Calculations on Fr₃LiPb₄ (Cmcm) with r²SCAN yield an E_hull of 0.0 meV atom⁻¹, a ρ_calc of 6.97 g cm⁻³ and a formation energy E_f calculated with spin–orbit coupling (SOC) of -0.395 eV atom⁻¹.

With r²SCAN, we obtain for Na₂CoS₂ (Ibam) an E_hull of 1 meV atom⁻¹, a cohesive energy of the solid of 3.54 eV atom⁻¹ and a ρ_calc of 2.78 g cm⁻³.